Simulation summary

[PBEsol] Ta3W3Mo2 (space group Immm): lowest optical phonon at the zone centre (negative if imaginary) = 90.08 cm⁻¹
[EAM (force field)] Pt2Cu5Ni (space group I4/mmm), +2% biaxial strain in the (100) plane, other dimensions held: lowest optical phonon at the zone centre (negative if imaginary) = 52.88 cm⁻¹
[PET-OMat-S (machine-learned potential)] SrPtTe (space group I4_1md): lowest optical phonon at the zone centre (negative if imaginary) = 35.55 cm⁻¹
[PBEsol] scheelite-type YVO4 (space group I4_1/a), uniaxially strained by +2% along [001]: lowest optical phonon at the zone centre (negative if imaginary) = 144.3 cm⁻¹, mean electronic relative permittivity = 5.025, long-wavelength refractive index (mean over directions) = 2.242, birefringence (extraordinary less ordinary index) = -0.100; vs expt.: unstrained YVO4 (I41/amd): refractive index 1.97 (at 800 nm); unstrained YVO4 (tetragonal, I41/amd): size of the birefringence 0.23 (single crystal, at 589 nm)
[PET-MAD-S 1.6 (machine-learned potential)] NbPt2 (space group Immm): lowest optical phonon at the zone centre (negative if imaginary) = 98.56 cm⁻¹
[HSE06] ordered PbSnSe0.5Te1.5 (space group R3m), -0.5% equibiaxial strain in (0001): lowest optical phonon at the zone centre (negative if imaginary) = 19.02 cm⁻¹
[r2SCAN+D3(BJ)] VPt2S5Se (space group P3m1): lowest optical phonon at the zone centre (negative if imaginary) = -58.99 cm⁻¹
[PET-OMat-S+D3(BJ) (machine-learned potential)] IrPS (space group Pmn2_1): lowest optical phonon at the zone centre (negative if imaginary) = 132.7 cm⁻¹, mean lattice thermal conductivity at 300 K = 73.21 W/(m K), mean lattice thermal conductivity at 300 K with a single isotope of each element = 75.23 W/(m K)
[r2SCAN+rVV10] HfSn2Se5Te (space group Cm): lowest optical phonon at the zone centre (negative if imaginary) = 35.87 cm⁻¹
[MACE-MPA-0 (machine-learned potential)] SrScAu2Ga2 (space group P-3m1), on the lattice of SrYAu2Ga2: lowest optical phonon at the zone centre (negative if imaginary) = 48.23 cm⁻¹
[HSE12] HgGa7 (space group Fm-3m): lowest optical phonon at the zone centre (negative if imaginary) = 12.97 cm⁻¹
[r2SCAN] LaAgOSe (space group P4/nmm): lowest optical phonon at the zone centre (negative if imaginary) = 41.17 cm⁻¹, mean electronic relative permittivity = 6.719, long-wavelength refractive index (mean over directions) = 2.592